Computed values

formula	symmetry	theory	remark	result
zirconium iron antimonide Zr5Fe2Sb	No. 140	DFT-r2SCAN	-	volume of the conventional unit cell (Z = 4) 649.9 Å³
Ta-Mo-Co-Ni compound TaMoCo5Ni	No. 123	DFT-r2SCAN	-	volume of the conventional unit cell (8 atoms) 92.47 Å³
YCd4SbO4	No. 123	DFT-PBE	-	volume of the conventional unit cell (Z = 1) 184.6 Å³; volume per atom 18.46 Å³
Pd2B	P63/mmc	DFT (LDA)	-	volume of the conventional unit cell 71.26 Å³; number of formula units Z 2
scandium magnesium zirconium oxide ScMgZr2O	No. 123	DFT-r2SCAN	-	volume of the conventional unit cell (5 atoms) 90.20 Å³
SrLaNi10	Pmmm	DFT-r2SCAN	-	volume of the conventional unit cell (Z = 1) 168.7 Å³; volume per atom 14.06 Å³
CTe2	P42/mnm	r2SCAN+D3(BJ)-ATM	-	volume of the conventional unit cell (6 atoms) 221.1 Å³
K2RbSbCl6	Fm-3m	DFT-r2SCAN	-	volume of the conventional unit cell (40 atoms) 1468 Å³
titanite (CaTiSiO5)	No. 15	PBE+D3	-	volume of the conventional unit cell 369.6 Å³; number of atoms in the cell 32
Ni6Si4P	No. 11	DFT-PBE	-	volume of the conventional unit cell (22 atoms) 267.3 Å³
strontium yttrium platinum phosphide SrYPt2P2	No. 164	DFT-PBEsol	-	volume of the conventional unit cell 119.9 Å³; number of formula units Z 1; volume per atom 19.99 Å³
inverse Heusler Mn2CoAl	-	DFT-PBEsol	doubtful	volume of the conventional unit cell 180.0 Å³; number of atoms in the cell 16
strontium calcium cobalt carbide SrCaCo4C4	No. 97	DFT-HSE06	-	volume of the conventional unit cell 301.6 Å³; number of formula units Z 2
Rh2O3(II)-type In2O3	-	DFT-PBEsol	-	volume of the conventional unit cell (Z = 4) 247.6 Å³
TaAg8Ge7Si8P24	Cm	DFT-r2SCAN	-	volume of the conventional unit cell (96 atoms) 1942 Å³
aluminum telluride AlTe	No. 164	r2SCAN+rVV10	-	volume of the conventional unit cell (4 atoms) 125.7 Å³
HgZn5Se2Te4	No. 156	PET-OMAD-S (machine-learned potential)	-	volume of the conventional unit cell (Z = 1) 326.0 Å³
Sc2CuInO5	P3m1	LDA+U	-	volume of the conventional unit cell (9 atoms) 103.8 Å³
scandium cobalt silicide Sc2Co3Si	No. 194	DFT-PBEsol	-	volume of the conventional unit cell (12 atoms) 156.9 Å³
L10 NiPt	P4/mmm	r2SCAN+rVV10	-	volume of the conventional unit cell (2 atoms) 25.92 Å³
Zr3SiSe	No. 63	HISS	-	volume of the conventional unit cell 408.6 Å³; number of formula units Z 4
Zr-Ga compound Zr2Ga	No. 140	PET-OMATPES (a learned potential that was trained on r2SCAN), at its own relaxed structure and not DFT's	-	volume of the conventional unit cell (12 atoms) 244.0 Å³
lanthanum manganese silicide LaMnSi2	No. 63	DFT-PBE	-	volume of the conventional unit cell (Z = 4) 296.9 Å³
indium gallium arsenide In6GaAs7	No. 160	DFT-PBEsol	-	volume of the conventional unit cell (hexagonal axes, Z = 3) 1153 Å³